crystal; symmetry; functional; result
AgGaTeSe; I2₁2₁2₁, no. 24; r²SCAN+rVV10; "conventional cell volume 435.4 Å³; number of formula units Z 4"
PbHg2; P6/mmm; PET-OMAD-S (machine-learned potential); "volume of the conventional unit cell 75.64 Å³; number of atoms in the cell 3; volume per atom 25.21 Å³"
LiB; P63/mmc; MACE-MPA-0 (machine-learned potential); "volume of the unit cell 43.35 Å³; number of atoms in the cell 4"
CaCuOS; Pmmm, no. 47; MACE-MPA-0 (machine-learned potential); "unit cell volume 66.87 Å³; number of formula units Z 1"